Simulation summary

Task: estimate the r²SCAN result for orthorhombic IrMnZr (Imma).
Answer: formation energy per atom -0.71 eV atom⁻¹

Task: estimate the r²SCAN result for K4OsO5 (C2).
Answer: ΔE_hull 24 meV per atom, cohesive energy 4.12 eV atom⁻¹, mass per unit volume 3.90 g/cm3 and energy of formation including the spin-orbit interaction -1.545 eV atom⁻¹

Task: estimate the r²SCAN result for monoclinic ordered Ba₀.₂Sr₀.₈O(312̄) surface (C2/m).
Answer: surface energy per unit area 0.55 J m⁻²

Task: estimate the HLE17 result for CdHgZn2S4 (I-42m) (on the lattice of MgHgZn2S4).
Answer: calculated energy band gap 2.07 eV

Q: What does r2SCAN with HSE06 band edges give for the Mg vacancy (VMg) in majindeite (Mo₃Mg₂O₈) (site 2b at 1/3 2/3 0, in the growth that favours it most)?
A: The formation energy (EF = Eg/2) is 2.60 eV.

Task: estimate the r2SCAN + SOC result for holes in rhombohedral ordered MgTe₀.₅S₀.₅ (R3m).
Answer: S (300 K, doping 1e+18 cm⁻³) 497 μV K⁻¹, S (300 K, doping 1e+19 cm⁻³) 301 μV K⁻¹, S (300 K, doping 1e+20 cm⁻³) 117 μV K⁻¹ and S (300 K, doping 1e+21 cm⁻³) 19 μV K⁻¹

Task: estimate the r2SCAN+rVV10 result for triclinic TeSe (P1) (at 600 K).
Answer: κL along a 0.65 W m⁻¹ K⁻¹, lattice thermal conductivity κl in the b direction 0.58 W m⁻¹ K⁻¹ and lattice thermal conductivity along [001] 1.3 W m⁻¹ K⁻¹

Q: What does r²SCAN give for cubic HfS₂(001) surface (Fd3̄m) (12.8 Å film)?
A: The VBM depth below vacuum is 6.09 eV.

Q: What does HLE17 give for BeAl2O4 (Pnma) (on the r2SCAN structure)?
A: The calculated energy band gap is 7.34 eV.
Experimentally, it has a band gap of 9.0 eV (approximate value).

Task: estimate the r²SCAN result for trigonal Ta₂C (P3̄1m).
Answer: unscreened Drude plasma energy 3.54 eV, unscreened plasma energy (minimum over polarisation directions) 3.26 eV, lowest bulk plasmon energy 22.77 eV, solar absorptance at zero transmittance 47 %, visible light transmittance of a 10 nm film 22 % and width of the photon-energy range with hyperbolic dispersion 0.00 eV

Q: What does r²SCAN give for tetragonal BiNaF₄ (P4/mmm)?
A: The average Bader volume of Na is 8.3 Å3, the average Bader volume of Bi is 16.4 Å3 and the average Bader volume of F is 15.0 Å3.

Q: What does r²SCAN give for rhombohedral NbCuN₂ (R3̄m)?
A: The static dielectric constant κ is 367.0.

Q: What does HSE06 + SOC give for stannite SnCdAg₂Se₄?
A: The σ/τ (undoped, 600 K) is 0.0052 ×10¹⁸ per Ω m s and the σ/τ (undoped, 900 K) is 0.087 ×10¹⁸ per Ω m s.

Task: estimate the r2SCAN with HSE06 band edges result for Ge on Li's site in Li2GeO3 (Cmc21) (remark: further charges may be stable).
Answer: trap level Et − Ev (3+/1+) 2.38 eV and trap depth Ec − Et (3+/1+) 3.29 eV

Q: What does GW (G0W0 from r2SCAN) give for mazorite (Ba₃P₂O₈)?
A: The calculated energy band gap is 8.28 eV.

Q: What does r²SCAN give for tetragonal BeMgSi₂P₄ (I4̄) (at 600 K)?
A: The intragrain lattice thermal conductivity along a for a grain size of 100 nm is 9.0 W m⁻¹ K⁻¹, the b-axis lattice thermal conductivity of a single 100 nm grain is 9.0 W m⁻¹ K⁻¹ and the lattice thermal conductivity along the c axis within a single 100 nm grain is 8.0 W m⁻¹ K⁻¹.

Q: What does r²SCAN give for monoclinic Mn₂YBC (Cm)?
A: The shear modulus μ is 104 GPa, the Young's modulus is 249 GPa, the negative ratio of transverse to axial strain is 0.20, the mass per unit volume is 5.99 g/cm3, the modulus of hydrostatic compression is 137 GPa and the universal elastic anisotropy index is 0.31.

Q: What does r²SCAN give for hexagonal SnRh₂Sr (P6₃/mmc)?
A: The volume per atom is 22.9 Å³ per atom.

Task: estimate the r²SCAN result for Ca5Ir2Bi (I4/mcm).
Answer: average interband ε₂ between 800 and 2500 nm 19

Q: What does r²SCAN give for orthorhombic CuNi₂Gd₂ (Immm)?
A: The zz component of the Gd electric-field-gradient tensor in its principal axis system is 9.23 ×10²¹ V/m², the gadolinium electric field gradient (EFG) asymmetry parameter is 0.21, the absolute value of the nuclear quadrupole coupling constant of gadolinium is 283 MHz, the highest ν_NQR(Gd) is 143 MHz, the zz component of the Ni electric-field-gradient tensor in its principal axis system is 6.16 ×10²¹ V/m² and the nickel electric field gradient (EFG) asymmetry parameter is 0.27.

Q: What does SevenNet-l3i5 (machine-learned potential) give for monoclinic In₃TlCu₄Te₈ (C2)?
A: The volume per atom is 31.5 Å³ per atom.

Q: What does r2SCAN+rVV10 give for rhombohedral Zn₂Ag₂RbBr₇ (R32)?
A: The DOS effective mass md* of the conduction band is 0.39 mₑ, the Nc at 300 K is 6.2e+18 cm⁻³, the energy separation to the next conduction band is 0.72 eV, the hole eff. mass is 1.5 mₑ, the density of states effective mass of holes is 5.0 mₑ and the effective DOS Nv (T = 300 K) is 2.8e+20 cm⁻³.

Task: estimate the PBEsol result for trigonal SrSi₂ (P3̄m1).
Answer: bare c-axis plasma frequency ωp,c 2.890 eV, bulk resistivity × MFP, directional mean 28.56 10⁻¹⁶ Ω m², bulk resistivity × MFP, basal plane 25.20 10⁻¹⁶ Ω m², ρ × λ parallel to the c axis 38.97 10⁻¹⁶ Ω m², total energy with respect to the I41/amd structure 16.70 meV per atom and Hill-averaged Poisson ratio 0.250

Task: estimate the r²SCAN result for orthorhombic SnNi₂Sr (Pmma).
Answer: Im ε_inter at ħω = 0.5 eV 86, Im ε_inter at ħω = 0.75 eV 52, Im ε_inter at ħω = 1 eV 30, Im ε_inter at ħω = 1.25 eV 23, Im ε_inter at ħω = 1.5 eV 15 and Im ε_inter at ħω = 2 eV 13

Task: estimate the r²SCAN result for alpha-B.
Answer: calculated energy band gap 1.60 eV
When B (phase not stated) is measured, the band gap is 1.55 eV (298 K).

Q: What does r2SCAN+rVV10 give for triclinic C₂₂H₃₈N₂O₆S₂ (P1̄)?
A: The me* at 5° from a is 5.1 mₑ and the electron effective mass at 17° from the normal to the ac plane is 19 mₑ.

Q: What does LDA give for tetragonal Al₄ScP₅ (I4̄) (remark: doubtful)?
A: The reciprocal of the direction-averaged inverse hole effective mass is 0.736 mₑ.

Task: estimate the PBEsol result for double perovskite Ba2NiMoO6 (Fm-3m) (temperature: 300).
Answer: relative contribution of four-phonon processes to the scattering of heat-carrying modes at 300 K, from the Boltzmann transport equation with the PBEsol functional 6.7 % and mean free path at which the normalised cumulative κph reaches 0.5 at 300 K in PBEsol BTE calculations 34.8 nm

Task: estimate the r²SCAN result for tetragonal Ru₂NiScB (P4/mmm).
Answer: 400–700 nm absorption cross section per volume of a sphere in water in the small-particle limit 11 μm²/μm³ and 700–1350 nm absorption cross section per volume of a sphere in water in the small-particle limit 4.5 μm²/μm³

Q: What does r²SCAN give for monoclinic IrFr₅O₆ (C2/m)?
A: The mean-field ordering temperature is 85 K, the paramagnetic Curie–Weiss temperature is 85 K and the spin-wave bandwidth is 44 meV.

Task: estimate the r²SCAN result for Li3SmDy2Se6 (C2/m).
Answer: me*[100] 0.41 mₑ, me*[010] 0.41 mₑ and electron effective mass perpendicular to the ab plane 0.53 mₑ

Q: What does r2SCAN + SOC give for tetragonal BiCa₂Ba₂SbS (I4mm) (remark: The undoped crystal's own electrons and holes change the coefficient by 10 μV/K or more up to 10¹⁸ per cm³ at 600 K and up to 10¹⁹ at 900 K, and the second set's often at heavier doping and lower temperature too. Those values hang on the gap, and on giving electrons and holes the same relaxation time. r2SCAN usually makes a gap too narrow. HSE06 gives these bands a gap of 0.56 eV)?
A: The σ/τ (undoped, 300 K) is 0.00037 ×10¹⁸ per Ω m s, the σ/τ (undoped, 600 K) is 0.060 ×10¹⁸ per Ω m s and the σ/τ (undoped, 900 K) is 0.40 ×10¹⁸ per Ω m s.